Calculated properties

compound & symmetry & functional & result \\
\hline
Sr4As2O & I4/mmm & PET-OMAD-S (machine-learned potential) & unit-cell volume (Z = 2) 373.8 Å³ \\
LaIBr₂ & Cmc2₁ & r2SCAN+D3(BJ) & unit cell volume (Z = 4) 554.7 Å³ \\
bismuth scandium oxide (BiScO₃) & R3m & MACE-MPA-0 (machine-learned potential) & unit-cell volume (hexagonal axes, Z = 3) 228.9 Å³ \\
Zr₄BiAsP₂ & P6̄m2 & r2SCAN & conventional cell volume (Z = 1) 165.7 Å³ \\
TaMnZn & Ama2 & PBEsol & unit cell volume (Z = 8) 323.3 Å³ \\
Sc₃WZn₂ & P4/mmm & PBEsol & conventional cell volume 108.0 Å³; number of atoms in the cell 6 \\
Ra₃Er₂O₅I₂ & I4/mmm & r2SCAN & unit-cell volume (24 atoms) 578.2 Å³ \\
stannic fluoride (SnF₄) & I4/mmm & r2SCAN & cell volume V 130.8 Å³; number of atoms in the cell 10; volume per atom 13.08 Å³ \\
Cu₂HgS₃ & Imm2 & r2SCAN & conventional cell volume 237.0 Å³; number of formula units Z 2 \\
platinum dibismuthide (PtBi₂) & I4/mmm & MACE-MPA-0 (machine-learned potential) & unit cell volume 155.2 Å³; number of formula units Z 2; volume per atom 25.86 Å³ \\
TiMoGe & I4/mmm & PBEsol & conventional cell volume 188.4 Å³; number of formula units Z 4 \\
YTiS3 & Pnma & r2SCAN & unit cell volume 396.6 Å³; number of atoms in the cell 20 \\
magnesium aluminium hydride (MgAl₂H₈) & P3̄m1 & r2SCAN & volume of the unit cell 137.4 Å³; number of atoms in the cell 11 \\
SrSe₄Br₆ & P1̄ & r2SCAN+rVV10 & unit cell volume 343.6 Å³; number of atoms in the cell 11 \\
TiPd₉Al₂ & P4/mmm & r2SCAN & cell volume 175.2 Å³; number of atoms in the cell 12 \\
SbAl₃P₄ & P3m1 & HSE06 & unit cell volume 182.6 Å³; number of atoms in the cell 8; volume per atom 22.83 Å³ \\
PbInO(AsO4) & C2/c & r2SCAN & unit cell volume (Z = 4) 460.2 Å³ \\
Ni₃Pd₃Sb₂ & I4̄m2 & PBEsol & conventional cell volume (Z = 2) 228.6 Å³ \\
SrCd₂As₂ & P3̄m1 & PBE & unit cell volume (Z = 1) 132.7 Å³ \\
ZrTiN₂ & R3̄m & CHGNet 0.3.0 (machine-learned potential) & volume of the unit cell (hexagonal axes) 130.8 Å³; number of formula units Z 3 \\
KPbClF₂ & Cmcm & r2SCAN+rVV10 & volume of the conventional unit cell (20 atoms) 414.0 Å³ \\
dinickel phosphide (Ni₂P) & P6̄2m & PBE+U & unit cell volume (9 atoms) 109.1 Å³; volume per atom 12.12 Å³ \\
monoclinic aluminum orthoniobate & - & r2SCAN & conventional cell volume (Z = 4) 281.8 Å³ \\
Cd₃HgZnSTe₄ & Cm & PBEsol & unit cell volume (20 atoms) 615.6 Å³ \\
KTlWO4 & C2/m & r2SCAN+rVV10 & cell volume 515.5 Å³; number of atoms in the cell 28 \\
cubic calcium metagermanate perovskite & Pm3̄m & AFQMC & unit cell volume 52.03 Å³; number of atoms in the cell 5 \\
In₇P₃AsSb₃ & R3m & PBEsol & unit-cell volume (hexagonal axes, 42 atoms) 1243 Å³ \\
Ru₂PtCu₄Al₃ & P3m1 & BEEF-vdW & cell volume V 154.2 Å³; number of formula units Z 1 \\
m-tantalum trisulphide & - & r2SCAN+rVV10 & cell volume V 449.8 Å³; number of formula units Z 6 \\
In₂AlP₂As & P3̄m1 & r2SCAN & cell volume 119.1 Å³; number of atoms in the cell 6 \\
Be₂TeO & Cmmm & LDA & unit cell volume 219.8 Å³; number of formula units Z 4 \\
CsCl-type TaMo & - & optB88-vdW & conventional cell volume (Z = 1) 33.57 Å³; volume per atom 16.79 Å³ \\